When rhombohedral SrCu₃ in R3̄m, rhombohedral is calculated with r2SCAN+SOC, the volume of the conventional unit cell (hexagonal axes) is 237.1 Å³ and the number of atoms in the cell is 12.

We ran PET-OMat-S (machine-learned potential) on monoclinic Ti₂CrN₃ in C2/m, monoclinic and found that its volume of the conventional unit cell (Z = 2) is 111.8 Å³.

We ran PET-OMAD-S (machine-learned potential) on tetragonal CuBiOTe in P4/nmm, tetragonal and found that its volume of the conventional unit cell (Z = 2) is 152.5 Å³ and its volume per atom is 19.06 Å³.

When tetragonal NbCo₅Al₄ in P4/mmm, tetragonal is calculated with DFT-r2SCAN, the volume of the conventional unit cell (10 atoms) is 120.1 Å³.

When ZrPt2Ga in P63/mmc is calculated with DFT-r2SCAN, the volume of the conventional unit cell (Z = 2) is 137.7 Å³.

When monoclinic TaNbN₂ in Pc, monoclinic is calculated with rSCAN, the volume of the conventional unit cell is 87.34 Å³ and the number of formula units Z is 2.

We ran DFT-r2SCAN on h-ScN in P63/mmc and found that its volume of the conventional unit cell (4 atoms) is 53.57 Å³.

When monoclinic SrSnSe₂ in Cm, monoclinic is calculated with PET-MAD-S 1.6 (machine-learned potential), the volume of the conventional unit cell is 238.5 Å³ and the number of atoms in the cell is 8.

We ran RPBE on trigonal SnGe₁₁ in P3m1, trigonal and found that its volume of the conventional unit cell (12 atoms) is 317.6 Å³.

We ran PET-OMAD-S (machine-learned potential) on Ga4AlAsSb4 in R3m and found that its volume of the conventional unit cell (hexagonal axes) is 824.3 Å³ and its number of atoms in the cell is 30.

We ran DFT-PBEsol on orthorhombic SnSb₃ in Pmm2, orthorhombic and found that its volume of the conventional unit cell (Z = 1) is 113.8 Å³ and its volume per atom is 28.45 Å³.

We ran MACE-MPA-0 (machine-learned potential) on TiFePtNi in P4mm and found that its volume of the conventional unit cell (4 atoms) is 54.75 Å³.

We ran WC on rock-salt InN in Fm-3m and found that its volume of the conventional unit cell is 102.7 Å³ and its number of atoms in the cell is 8.

We ran DFT-r2SCAN on ZnTaN2 in R3m and found that its volume of the conventional unit cell (hexagonal axes, Z = 60) is 2981 Å³.

When tetragonal BaFeRhP₂ in I4̄m2, tetragonal is calculated with rev-vdW-DF2, the volume of the conventional unit cell (10 atoms) is 187.1 Å³.

We ran DFT-PBEsol on tetragonal Cu₂Mn₂AsBi in P4mm, tetragonal and found that its volume of the conventional unit cell is 97.38 Å³ and its number of atoms in the cell is 6.